compound; symmetry; method; result
tetragonal NbSb5O6; I4/mmm; r2SCAN+rVV10; "unit cell volume 391.3 Å³; number of atoms in the cell 24"
KBaAsO4; Pnma; r²SCAN; "unit cell volume 472.6 Å³; number of atoms in the cell 28"
tetragonal UNi2P2; I4/mmm; r²SCAN; "unit cell volume 143.4 Å³; number of atoms in the cell 10; volume per atom 14.34 Å³"
B3 AlAs; -; MACE-MPA-0+D3(BJ) (machine-learned potential); "volume of the unit cell 182.1 Å³; number of formula units Z 4"
tetragonal HoAu2; I4/mmm; r2SCANh; "cell volume 122.0 Å³; number of formula units Z 2"
hexagonal In; P6/mmm; r²SCAN; "unit cell volume 27.16 Å³; number of atoms in the cell 1"
orthorhombic Th5Si4; Pnma; r²SCAN; unit cell volume (36 atoms) 932.0 Å³
rhombohedral Li2LaNpO6; R-3; r²SCAN; "cell volume (hexagonal axes) 406.2 Å³; number of formula units Z 3"